Computed values

[HSE06] RuCuGa [P4/nmm, #129]: lowest Γ-point phonon frequency excluding acoustic modes (imaginary reported as negative) = 75.55 cm-1
[HSE06] NiPtCl6 [R-3, #148]: lowest Γ-point phonon frequency excluding acoustic modes (imaginary reported as negative) = 113.1 cm-1
[r2SCAN] NaK3ZrSe4 [P-43m, #215]: lowest Γ-point phonon frequency excluding acoustic modes (imaginary reported as negative) = -64.55 cm-1, mean clamped-ion dielectric constant = 2.583, mean long-wavelength refractive index = 1.607, birefringence n_∥ − n_⊥ relative to the optic axis = 0.000
[r2SCAN] Al3B4N7 [R3m, #160], at 2.5 GPa: lowest Γ-point phonon frequency excluding acoustic modes (imaginary reported as negative) = 117.5 cm-1, average lattice thermal conductivity at 300 K = 48.10 W/m-K, κ_L (⊥ c, 300 K) = 49.23 W/m-K, c-axis phonon thermal conductivity κ_ph at T = 300 K = 45.85 W/m-K, mean phonon thermal conductivity κ_ph at 300 K, excluding phonon-isotope scattering = 49.25 W/m-K
[r2SCAN+D3(BJ)] AgNCO [Cmcm, #63], +1.6% biaxial strain in the (010) plane, other dimensions held: lowest Γ-point phonon frequency excluding acoustic modes (imaginary reported as negative) = 24.50 cm-1
[MACE-MPA-0 (machine-learned potential)] Cd2P2O7 [C2/m, #12]: lowest Γ-point phonon frequency excluding acoustic modes (imaginary reported as negative) = 67.48 cm-1
[GAM] In5Sb3Te3 [Pmm2]: lowest Γ-point phonon frequency excluding acoustic modes (imaginary reported as negative) = 23.32 cm-1
[PET-OMat-S (machine-learned potential)] Al5PBi2Sb2 [R3m, #160], -0.8% biaxial strain in the (0001) plane: lowest Γ-point phonon frequency excluding acoustic modes (imaginary reported as negative) = 29.36 cm-1
[MACE-MPA-0 (machine-learned potential)] BaPdSiGe2 [I4mm, #107]: lowest Γ-point phonon frequency excluding acoustic modes (imaginary reported as negative) = 92.94 cm-1
[EAM (force field)] TiTa2Mo6 [P-31m, #162]: lowest Γ-point phonon frequency excluding acoustic modes (imaginary reported as negative) = 87.97 cm-1
[LDA] Ga3AlAs2Sb2 [Pmm2, #25]: lowest Γ-point phonon frequency excluding acoustic modes (imaginary reported as negative) = 46.50 cm-1
[r2SCAN] TiNbRu2 [P4/mmm], +3.6% shear strain between [100] and [001]: lowest Γ-point phonon frequency excluding acoustic modes (imaginary reported as negative) = 110.8 cm-1